Crystal  Space group  Theory  Result
Sc4RuIr3 intermetallic  No. 229  DFT (r2SCAN)  unit-cell volume (16 atoms) 264.7 Å³
(NH4)2CrF5·6H2O  No. 165  r²SCAN+U+rVV10  volume of the unit cell (Z = 2) 534.5 Å³